First-principles data

Task: estimate the r²SCAN+rVV10 result for (NH4)2Cd3(SO4)3(OH)2·2H2O [Cmc21, #36].
Answer: average volume of nitrogen atoms by Bader partitioning 14.6 Å3, average volume of hydrogen atoms by Bader partitioning 2.4 Å3, average volume of cadmium atoms by Bader partitioning 14.4 Å3, average volume of sulfur atoms by Bader partitioning 3.5 Å3 and average volume of oxygen atoms by Bader partitioning 15.6 Å3

Task: estimate the hybrid DFT (HSE06) result for a fluorine-on-oxygen substitution in SiO2 [C2221, #20] (8c site (0.16, 0.22, 0.95)).
Answer: (+/0) charge transition level above the VBM 4.89 eV, (+/0) charge transition level below the CBM 2.60 eV, (0/−) charge transition level above the VBM 5.19 eV and (0/−) charge transition level below the CBM 2.30 eV